Calculated properties

r²SCAN predicts that CdHgTe2 in R3m, rhombohedral has a volume of the unit cell (hexagonal axes) of 424.4 Å³ and a number of formula units Z of 3.
PET-OMat-S (machine-learned potential) gives MnFePd2 in P4/mmm (remark: not the ground state) a unit-cell volume (4 atoms) of 57.60 Å³.
r²SCAN gives BaCu3Al2 in Cmcm a volume of the unit cell of 449.8 Å³ and a number of atoms in the cell of 24.
GGA-PBEsol gives La2ZnZrO6 in Fm-3m a cell volume V of 521.6 Å³ and a number of formula units Z of 4.
GGA-PBEsol gives Hg2PbTe4Zn in P-4m2, tetragonal a volume of the conventional unit cell of 282.6 Å³, a number of formula units Z of 1 and a volume per atom of 35.33 Å³.
GGA-PBE predicts that Ag in Fm-3m has a unit-cell volume of 71.22 Å³, a number of atoms in the cell of 4 and a volume per atom of 17.81 Å³.
r²SCAN predicts that MoO6W in R3, rhombohedral has a unit cell volume (hexagonal axes) of 1295 Å³, a number of formula units Z of 12 and a volume per atom of 13.49 Å³.
r²SCAN gives BRe3 in Cmcm, orthorhombic a volume of the unit cell of 196.8 Å³ and a number of atoms in the cell of 16.
r2SCAN+rVV10 gives AlKSb4 in Pnma, orthorhombic a unit cell volume of 787.7 Å³ and a number of atoms in the cell of 24.
GGA-PBE gives dicesium oxide (Cs2O) in R-3m, rhombohedral a volume of the unit cell (hexagonal axes, 9 atoms) of 353.9 Å³.
RPBE gives C2GeSn3 in I-4m2, tetragonal a conventional cell volume (12 atoms) of 256.6 Å³.
optB86b-vdW gives Re2W in P63/mmc, hexagonal a volume of the conventional unit cell (Z = 2) of 91.56 Å³ and a volume per atom of 15.26 Å³.